First-principles data

According to DFT-r2SCAN, SrPd5Si3 (Cmcm) has a width of hyperbolic range of 0.00 eV and a mean interband ε2 from 800 to 2500 nm of 37.
At the DFT-r2SCAN level, La3Cu2Zn9 (Immm, No. 71) shows a width of hyperbolic range of 0.00 eV and a mean interband ε2 from 800 to 2500 nm of 54.
According to DFT-r2SCAN, CaLaB12 (P4/mmm) has a width of hyperbolic range of 0.00 eV and a mean interband ε2 from 800 to 2500 nm of 3.9.
At the DFT-r2SCAN level, La2Pd4AuSn3 (P-4m2) shows a width of hyperbolic range of 0.00 eV and a mean interband ε2 from 800 to 2500 nm of 31.